Calculated properties

At the r²SCAN+U level, Sr16Sc7TiW8O48 [P-1] shows a unit-cell volume (Z = 1) of 1034 Å³ and a volume per atom of 12.92 Å³.

According to r²SCAN+rVV10, Mn3Pd7 [C2/m] has a conventional cell volume (Z = 2) of 293.0 Å³ and a volume per atom of 14.65 Å³.

At the DFT-r2SCAN level, ScFeRh2 [Fm-3m] shows a unit cell volume (Z = 4) of 237.6 Å³ and a volume per atom of 14.85 Å³.

At the PBE+U level, EuLaB12 [P4/mmm] shows a unit-cell volume of 144.6 Å³ and a number of formula units Z of 1.

According to DFT-HSE06, zircon-type erbium orthovanadate has a volume of the unit cell of 310.6 Å³ and a number of formula units Z of 4.

According to DFT-r2SCAN, Zr2Ta2Mn3 [P6/mmm] has a unit cell volume (7 atoms) of 121.0 Å³ and a volume per atom of 17.28 Å³.

According to GFN1-xTB (tight binding), cubic titanium disulfide [Fd-3m] has a volume of the unit cell of 900.2 Å³ and a number of atoms in the cell of 48.

According to DFT-r2SCAN, ZrMo2N [P4/nmm] has a unit cell volume (8 atoms) of 112.0 Å³.

At the r²SCAN+SOC level, TiRu3 [P6_3/mmc] shows a volume of the conventional unit cell of 111.9 Å³, a number of formula units Z of 2 and a volume per atom of 13.99 Å³.

At the DFT-r2SCAN level, Hf3N4 (hafnium(IV) nitride) [Pnma] shows a unit cell volume of 338.7 Å³ and a number of formula units Z of 4.

At the DFT-r2SCAN level, FePd2Pt9 [P4/mmm] shows a volume of the unit cell of 180.0 Å³ and a number of atoms in the cell of 12.

At the DFT-r2SCAN level, CaFe3Si2 [P6_3/mmc] shows a unit cell volume (Z = 2) of 188.5 Å³ and a volume per atom of 15.71 Å³.